Computed values

FrV$_2$Cl$_8$ (C2/m) was studied in r2SCAN+U+rVV10, where its electronic density of states N(E$_F$) with SO coupling equals 0.64 per eV per atom.

Within r²SCAN, Hf$_3$NbCo$_8$ (R3m) is found to have an electronic density of states N(E$_F$) with SO coupling of 0.66 per eV per atom and an atomisation energy per atom including spin-orbit effects of 5.33 eV atom⁻¹.

Within r²SCAN, Ca$_3$MgSn (Cmcm) is found to have an electronic density of states N(E$_F$) with SO coupling of 0.45 per eV per atom.

TaNb2Ge2 (P4/mbm) was studied in r²SCAN, where its electronic density of states N(E$_F$) with SO coupling equals 0.55 per eV per atom.

Within r²SCAN, Mg$_2$Ag$_5$Sn (I4/mmm) is found to have an electronic density of states N(E$_F$) with SO coupling of 0.28 per eV per atom.

Within r²SCAN, SrNbTeO6 (P-31c) is found to have an electronic density of states N(E$_F$) with SO coupling of 0.38 per eV per atom.

Within r²SCAN, La2InSn5 (Pbam) is found to have an electronic density of states N(E$_F$) with SO coupling of 0.48 per eV per atom.

Within r²SCAN, Ni$_2$InSn$_2$ (Pmmn) is found to have an electronic density of states N(E$_F$) with SO coupling of 0.29 per eV per atom.

Within r²SCAN, CeHf$_3$N$_4$ (R$\bar{3}$m) is found to have an electronic density of states N(E$_F$) with SO coupling of 0.39 per eV per atom.

Within r²SCAN, Au$_5$SnSb$_2$ (P2$_1$/m) is found to have an electronic density of states N(E$_F$) with SO coupling of 0.34 per eV per atom.

Within r²SCAN, MnNi$_{15}$Sn$_4$ (P4/mmm) is found to have an electronic density of states N(E$_F$) with SO coupling of 0.61 per eV per atom.

Within r²SCAN, La$_2$Pt$_7$Al$_{12}$ (P$\bar{6}$) is found to have an electronic density of states N(E$_F$) with SO coupling of 0.25 per eV per atom and an atomisation energy per atom including spin-orbit effects of 5.20 eV atom⁻¹.

Ba$_2$GaSn$_4$ (P2$_1$/m) was studied in r²SCAN, where its electronic density of states N(E$_F$) with SO coupling equals 0.27 per eV per atom.

Within r²SCAN, Sc2Ir4AlSi3 (P-4m2) is found to have an electronic density of states N(E$_F$) with SO coupling of 0.55 per eV per atom and an atomisation energy per atom including spin-orbit effects of 6.12 eV atom⁻¹.

V$_4$GaSn (P4/mmm) was studied in r²SCAN, where its electronic density of states N(E$_F$) with SO coupling equals 0.81 per eV per atom.

Within r²SCAN, ScCuAu$_4$ (P4/mmm) is found to have an electronic density of states N(E$_F$) with SO coupling of 0.36 per eV per atom.

Within r²SCAN, Ca$_2$Pt$_3$AlGe$_4$ (P$\bar{4}$m2) is found to have an electronic density of states N(E$_F$) with SO coupling of 0.38 per eV per atom.

Within r²SCAN, EuPdTl2 (Cmcm) is found to have an electronic density of states N(E$_F$) with SO coupling of 0.74 per eV per atom.

La$_6$Pt$_{13}$Al$_4$ (Im$\bar{3}$m) was studied in r²SCAN, where its electronic density of states N(E$_F$) with SO coupling equals 0.27 per eV per atom and its atomisation energy per atom including spin-orbit effects equals 5.71 eV atom⁻¹.

Within r²SCAN, ZrNiRhAu (Pmmm) is found to have an electronic density of states N(E$_F$) with SO coupling of 0.14 per eV per atom.

HfTi3Mn4 (P4/mmm) was studied in r²SCAN, where its electronic density of states N(E$_F$) with SO coupling equals 1.15 per eV per atom and its atomisation energy per atom including spin-orbit effects equals 4.19 eV atom⁻¹.

Within r²SCAN, W$_2$GaSi$_3$ (P4mm) is found to have an electronic density of states N(E$_F$) with SO coupling of 0.30 per eV per atom.

Hf$_2$Rh$_4$Pd$_2$B (I4/mmm) was studied in r²SCAN, where its electronic density of states N(E$_F$) with SO coupling equals 0.52 per eV per atom.

Within r²SCAN, TiPd$_5$Sn (P4/mmm) is found to have an electronic density of states N(E$_F$) with SO coupling of 0.21 per eV per atom.

Sr$_6$PtAg$_2$ (P2$_1$/c) was studied in r²SCAN, where its electronic density of states N(E$_F$) with SO coupling equals 0.62 per eV per atom.

W$_3$Cr$_4$ (I4/mmm) was studied in r²SCAN, where its electronic density of states N(E$_F$) with SO coupling equals 0.24 per eV per atom and its atomisation energy per atom including spin-orbit effects equals 5.06 eV atom⁻¹.

TiCoPtAl (F$\bar{4}$3m) was studied in r²SCAN, where its electronic density of states N(E$_F$) with SO coupling equals 0.18 per eV per atom and its atomisation energy per atom including spin-orbit effects equals 5.38 eV atom⁻¹.

Within r²SCAN, Ta$_5$Co$_4$P$_4$ (I4/m) is found to have an electronic density of states N(E$_F$) with SO coupling of 0.53 per eV per atom and an atomisation energy per atom including spin-orbit effects of 6.10 eV atom⁻¹.

Within r²SCAN, BaAuAl$_2$ (R3m) is found to have an electronic density of states N(E$_F$) with SO coupling of 0.61 per eV per atom.

Sr$_2$Pd$_3$Sb$_2$ (C2/m) was studied in r²SCAN, where its electronic density of states N(E$_F$) with SO coupling equals 0.40 per eV per atom.

half-Heusler MgPtSb (F$\bar{4}$3m) was studied in r²SCAN, where its electronic density of states N(E$_F$) with SO coupling equals 0.37 per eV per atom.

Within r²SCAN, Hf3Cu2Ga4 (Cm) is found to have an electronic density of states N(E$_F$) with SO coupling of 0.42 per eV per atom.